Computed values

At the LDA level, wurtzite InAs (space group P63mc) shows a volume of the unit cell (Z = 2) of 108.8 Å³.
According to PET-MAD-S 1.6+D3(BJ) (machine-learned potential), CdSe (space group P3221) has a unit cell volume (6 atoms) of 148.5 Å³ and a volume per atom of 24.74 Å³.
According to r²SCAN+rVV10, Mg8CuAg7Sb8 (space group C2) has a unit cell volume (Z = 2) of 1044 Å³ and a volume per atom of 21.74 Å³.
At the PBE+U level, thulium orthoferrite (space group Cc) shows a volume of the conventional unit cell of 745.8 Å³, a number of atoms in the cell of 60 and a volume per atom of 12.43 Å³.
According to MACE-MPA-0 (machine-learned potential), hexagonal vanadium disilicide has a unit cell volume of 113.6 Å³ and a number of formula units Z of 3.
According to r2SCAN, Sc2PtGe (space group P21/m) has a volume of the conventional unit cell (8 atoms) of 152.7 Å³.
According to PBEsol, TiW3CN3 (space group Pmm2) has a unit cell volume of 79.44 Å³ and a number of formula units Z of 1.
At the PBE level, Ho2Mn5Rh6Co6 (space group R3m) shows a unit-cell volume (hexagonal axes) of 800.3 Å³ and a number of atoms in the cell of 57.
According to PBEsol, In2GaAlSe6 (space group P-6m2) has a conventional cell volume of 243.4 Å³ and a number of formula units Z of 1.
At the r2SCAN level, β-Rh2As shows a conventional cell volume (12 atoms) of 172.2 Å³ and a volume per atom of 14.35 Å³.
At the MACE-MPA-0 (machine-learned potential) level, Cd2Hg4Zn6Te9Se3 (space group Fmm2) shows a unit cell volume (96 atoms) of 3029 Å³.
According to PBEsol, MgCo2 (space group Fd-3m) has a unit-cell volume (24 atoms) of 307.3 Å³ and a volume per atom of 12.80 Å³.